{"formula": "W2RhCo", "sg": "I4/mmm", "xc": "DFT-PBEsol", "direction-averaged ρλ [10⁻¹⁶ Ω m²]": 7.736, "basal-plane ρλ [10⁻¹⁶ Ω m²]": 7.452, "product of resistivity and electron mean free path along the c direction [10⁻¹⁶ Ω m²]": 8.373, "ν (Hill average)": 0.298}